{"compound": "Ti3Fe2Ga3 intermetallic", "space_group": "No. 189", "method": "r2SCAN", "electric field gradient V_zz at Ti [×10²¹ V/m²]": 4.02, "EFG asymmetry parameter η at the Ti site": 0.01, "absolute value of eQV_zz/h at the titanium nucleus [MHz]": 24.0, "highest Ti NQR frequency [MHz]": 5.14, "electric field gradient V_zz at Fe [×10²¹ V/m²]": -0.25, "EFG asymmetry parameter η at the Fe site": 0.00}
{"compound": "ordered In0.5Ga2.5As2", "space_group": "No. 160", "system": "holes in the valence band", "method": "HSE06 with spin–orbit coupling", "thermopower at 900 K for a doping level of 1e+18 cm⁻³ [μV K⁻¹]": -1, "thermopower at 900 K for a doping level of 1e+19 cm⁻³ [μV K⁻¹]": -1, "thermopower at 900 K for a doping level of 1e+21 cm⁻³ [μV K⁻¹]": 4}
{"compound": "TiPtAl intermetallic", "space_group": "No. 194", "method": "RPA@r2SCAN", "heat of formation [eV atom⁻¹]": -0.94}
{"compound": "chalcopyrite LiInSe2", "method": "r2SCAN+rVV10 and r2SCAN", "C11 [GPa]": 45.3, "C12 [GPa]": 28.0, "C13 [GPa]": 32.1, "C33 [GPa]": 51.6, "C44 [GPa]": 22.6, "C66 [GPa]": 19.4}
{"compound": "terbium manganese gallium silicide (Tb3Mn3Ga2Si)", "space_group": "No. 189", "system": "(10-10)-oriented surface, outermost layer Tb, subsurface Ga and Mn", "method": "r2SCAN", "E_vac − E_F [eV]": 3.19}
{"compound": "SmBiW2O9", "space_group": "Pnma", "method": "r2SCAN", "m_e* along c [m_e]": 0.82, "electron effective mass along b [m_e]": 1.4}
{"compound": "lutetium scandium indium nitride (LuScIn2N4)", "space_group": "No. 65", "method": "PBEsol", "modulus of rigidity (Hill average) [GPa]": 118.7, "Young's modulus E in the Hill approximation [GPa]": 293.5, "ν_H": 0.236, "polycrystalline longitudinal sound velocity [km/s]": 6.372, "speed of sound (shear waves, polycrystal) [km/s]": 3.743}
{"compound": "ordered W0.5Mo0.5", "space_group": "No. 227", "system": "at 300 K", "method": "r2SCAN", "third-order force as a percentage of the second-order force for classical thermal displacements": 8, "percent 4-phonon contribution to τ⁻¹ of heat-carrying phonons": 5, "percentage of lattice thermal conductivity from wave-like tunnelling": 0.00}